compound, space group, functional, remark, result
CuGa3P2Se2, P-4m2, hybrid DFT (HSE06), -, magnetic moment 0.00 μB per formula unit
Pr₄SbTe₃, "I4/mmm, No. 139", r2SCAN+rVV10, 4f moments left out, total spin moment 0.00 μB/formula unit
MoNbB₂, "Amm2, No. 38", DFT (PBE), -, magnetic moment 0.00 μB/formula unit
NaLa2TaO6, P21/c, DFT (PBEsol), -, net magnetic moment 0.00 μB/formula unit
Bi2WO6, Fmm2, r2SCAN+U, -, net moment 0.00 μB/formula unit
CdHgSiTe₄, "P-42₁m, No. 113", DFT (r2SCAN), -, magnetic moment 0.00 μB/formula unit
Ag₇Pt₅, "Pm, No. 6", r2SCAN+D4, -, magnetic moment 0.00 μB/formula unit
Ga₆S₇, "P-3m1, No. 164", DFT (r2SCAN), -, magnetic moment 0.00 μB/formula unit
Sn₄In₆CdSr₃, "Immm, No. 71", r2SCAN+rVV10, -, total magnetic moment per formula unit 0.00 μB
In₂Se₃ (indium(III) selenide), "P-3m1, No. 164", HSE06+D3, -, net moment per formula unit 0.00 μB
BaBi₄Ti₄O₁₅ (barium bismuth titanate), "Cm, No. 8", DFT (r2SCAN), -, magnetic moment 0.00 μB/formula unit
TiV5O8, Cm, r2SCAN+U, the magnetic order is undecided, magnetic moment per formula unit 1.00 μB
CrRb₄S₄, "P-43m, No. 215", DFT (LDA), another spin order may be lower, total spin moment per formula unit 2.00 μB
Ca2MnGa3, Cmcm, DFT (r2SCAN), -, total magnetic moment 0.00 μB/formula unit
Ga₂Co₃Mn, "P-3m1, No. 164", DFT (r2SCAN), other calculations of this phase find no net moment, total spin moment per formula unit 4.91 μB
MnCa₃N₃, "Cmcm, No. 63", MS1, not the ground state, magnetic moment 2.00 μB per formula unit
Mg₄LiSb₃, "R-3m, No. 166", DFT (r2SCAN), -, total magnetic moment 0.00 μB/formula unit
SnMnRb₂S₄, "I-42m, No. 121", r2SCANh, -, total spin moment 0.00 μB/formula unit
Fe2CoNi, P4/mmm, rVV10, -, magnetic moment per formula unit 7.67 μB
CrF₃ (chromium(III) fluoride), "R-3c, No. 167", r2SCAN+U, -, net magnetic moment 0.00 μB/formula unit
CuTi₂, "I4/mcm, No. 140", DFT (PBE), -, total spin moment 0.00 μB per formula unit
ZnCdLa, "P-6m2, No. 187", DFT (PBEsol), -, magnetic moment per formula unit 0.00 μB
Li₅Fe₄SiO₁₆P₃, "P1, No. 1", r2SCAN+U, -, total spin moment 0.00 μB/formula unit
Ga₂Cu₂Se₃S, "C2, No. 5", hybrid DFT (HSE06), -, net magnetisation 0.00 μB per formula unit
ZrSc₄N₂, "R3m, No. 160", DFT (r2SCAN), the magnetic order is undecided, total magnetic moment 0.00 μB per formula unit
RuOsSi4, Cmce, DFT (r2SCAN), -, total spin moment per formula unit 0.00 μB
InScN₂, "P2/m, No. 10", DFT (r2SCAN), -, total magnetic moment 0.00 μB/formula unit
HfTa2W4, R3, DFT (r2SCAN), -, magnetic moment 0.00 μB/formula unit
Ir₂VScSb₂, "I-42d, No. 122", DFT (r2SCAN), -, magnetic moment per formula unit 0.00 μB
Rh₄Mn₃Zr, "Im-3m, No. 229", DFT (r2SCAN), -, net magnetic moment 13.69 μB per formula unit
V₄Pd₃CaO₁₂, "R-3, No. 148", r2SCAN+U, -, net magnetic moment per f.u. 4.0 Bohr magnetons
Na4PbO4, P-1, DFT (r2SCAN), -, magnetic moment per formula unit 0.00 μB